Calculated properties

crystal	space group	system	method	remark	result
ZrSi2	Cmcm	dilute Bi solute	r²SCAN	it replaces Si	heat of solution at saturation 1.79 eV; change of volume 14.2 Å³ per solute atom
Ta2Co	I4/mcm	-	BLYP	-	density of states within about 0.4 eV of the Fermi level 0.929 states/eV per atom
Ba2AgAu2	Immm	-	r²SCAN	-	absorption of a small sphere in water (400 to 700 nm) 29 μm²/μm³; absorption of a small sphere in water (700 to 1350 nm) 7.8 μm²/μm³
CsFe3Te3	P-3	-	r²SCAN	-	shear modulus 9 GPa; Young's modulus 24 GPa
Ca(AsF6)2	I-42d	-	HSE	-	calculated band gap 8.23 eV
A-site-ordered perovskite GdCu3Fe4O12	-	-	r2SCAN+U and HSE06	-	highest polar longitudinal frequency 653 cm-1
BaSr2TiO5	Immm	calculated at 300 K	r²SCAN	-	median free path (heat carriers) 7.2 nm; median speed (heat carriers) 2.7 km/s; median lifetime (heat carriers) 2.9 ps
Sc2CrAuC	P4/mmm	at 4 GPa	HSE	-	lowest optical phonon at the zone centre (negative if imaginary) 83.50 cm⁻¹
amorphous Zn51In33Mg16 oxide	-	-	r2SCAN+rVV10	a learned potential made the glass	Cahill-Pohl minimum thermal conductivity at 300 K 0.94 W/(m K); Cahill-Pohl minimum thermal conductivity at high temperature 1.1 W/(m K); longitudinal speed of sound 5.20 km/s; transverse speed of sound 2.58 km/s
wurtzite CdTe (10-10) surface	P63mc	-	r²SCAN	-	surface energy 0.23 J/m2
ZnBeSe2	I-42d	-	B3LYP	-	calculated band gap 3.72 eV
K4BiPu3Se8	R-3m	-	r2SCAN+rVV10	-	magnetic moment 0.94 μB/atom
Nd3CuGe2 (102) surface	Pnma	-	r²SCAN	-	work function 2.88 eV
Cs2LiAgSe2	Ibam	-	r2SCAN+rVV10 shifted to the HSE06 gap	-	refractive index at long wavelengths 2.23; electronic permittivity 4.96; refractive index at 589 nm 2.38; birefringence at long wavelengths 0.051; birefringence at 589 nm 0.079; onset of direct absorption at 1 per μm 2.64 eV
Ti4Ru3Cu	Pmmm	-	r²SCAN	-	density of states within about 0.4 eV of the Fermi level 0.581 states/eV per atom
SrZnOTe	P212121	-	r2SCAN shifted to the HSE06 gap	-	refractive index at long wavelengths 2.34; electronic permittivity 5.47; refractive index at 589 nm 2.48; birefringence at long wavelengths 0.150; birefringence at 589 nm 0.191; Abbe number 12
Al2VO5	C2/c	start: HSE06	G₀W₀@HSE06	-	band gap by G0W0 from HSE06 3.77 eV; least direct gap within one spin by G0W0 from HSE06 3.84 eV; splitting of the conduction edge between the spins by G0W0 from HSE06 0.00 eV; splitting of the valence edge between the spins by G0W0 from HSE06 0.00 eV
GaNb3O9	Pmma	-	r²SCAN	-	density 5.19 g/cm³; energy above competing phases 100 meV/atom; cohesive energy 6.31 eV/atom
ceria (CeO2)	Fm-3m	Fe on Ce's site, in the growth that favours it most	r2SCAN with HSE06 band edges	further charges may be stable	formation energy with Fermi level at valence band top (charge 0) 3.35 eV; formation energy with Fermi level at valence band top (charge -1) 4.78 eV
Sc2TeSe2	Immm	Te vacancy, at the defect's most favorable μ limit	r2SCAN+rVV10 with HSE06 band edges	further charges may be stable	formation energy with Fermi level in mid gap 1.60 eV
KYP2Se6	P212121	-	r2SCAN+rVV10	-	formation energy -0.94 eV/atom
monoclinic CoV2O6	-	-	r²SCAN	-	bulk modulus 55 GPa
Y10Bi3Te3	P-62m	-	r2SCAN+rVV10	-	electrons per atom (filled shells, Te 5s) 1.6; band centre from the Fermi level (filled shells, Te 5s) -12.84 eV; electrons per atom (filled shells, Te 5p) 4.3; band centre from the Fermi level (filled shells, Te 5p) -4.65 eV
NiCuIn3	Imma	-	r²SCAN	-	unscreened plasma energy of free electrons 5.00 eV; least unscreened plasma energy over polarisations 3.84 eV; lowest plasmon 12.31 eV; plasmonic quality −ε1/ε2 at 633 nm 0.41; sunlight absorbed by an opaque piece 34 %; daylight through a 10 nm film 21 %
Na2BaCuF8	P-1	-	r2SCAN shifted to the HSE06 gap	-	refractive index at 589 nm (nearly perpendicular to the ac plane) 1.55; refractive index at 589 nm (nearly perpendicular to the ab plane) 1.56; refractive index at 589 nm (at 4° from a) 1.72
PdN2F3	C2/m	-	r2SCAN+rVV10 shifted to the HSE06 gap	-	refractive index at 589 nm (at 19° from a) 1.76; refractive index at 589 nm (at 44° from c) 1.86; refractive index at 589 nm (along b) 3.42
La3Sb2Te	P-3m1	-	r2SCAN+rVV10	metallic, and in good metals electrons carry most of the heat	electronic thermal conductivity by Wiedemann Franz at 300 K (r2SCAN) 28 W/(m K); bulk over shear modulus 1.79; longitudinal sound speed 4.00 km/s; transverse sound speed 2.26 km/s; mean sound speed 2.52 km/s; Debye temperature 230 K; minimum lattice thermal conductivity 0.45 W/(m K)
CuMgO2	Cmmm	-	r2SCAN+U	-	density 5.28 g/cm³; energy above competing phases 42 meV/atom
Ba2Cu2RuO6	C2/m	-	r²SCAN	-	log moment slope with log volume 0.62; hydrostatic bulk modulus 104 GPa
V3WS6	P6322	-	r²SCAN	-	sizes of spin moments (with spin-orbit coupling, W) 0.43 μB
Nb2V3Mo	R-3m	-3% biaxial strain parallel to (0001)	r²SCAN	-	volume 15.2 Å³/atom
ScTiGe	P4/nmm	-	r²SCAN	-	mean Bader charge (Sc) 1.51 e; mean Bader charge (Ti) 0.66 e; mean Bader charge (Ge) -2.17 e